Calculated properties

Within r²SCAN+rVV10, CsHS3 in P21, no. 4 is found to have a volume of the conventional unit cell of 266.5 Å³, a number of formula units Z of 2 and a volume per atom of 26.65 Å³.
Within EAM (force field), Ti4Pd in I4/mmm, no. 139 (remark: doubtful: it relaxed to a cell whose proportions differ from the given one's by over 8%) is found to have a cell volume V of 174.4 Å³, a number of atoms in the cell of 10 and a volume per atom of 17.44 Å³.
Within vdW-DF-cx, Au4BC in P4/mmm, no. 123 is found to have a volume of the conventional unit cell (6 atoms) of 89.00 Å³.
Ti2GeSi3 in P2/c, no. 13 was studied in PBEsol, where its unit cell volume (12 atoms) equals 171.0 Å³ and its volume per atom equals 14.25 Å³.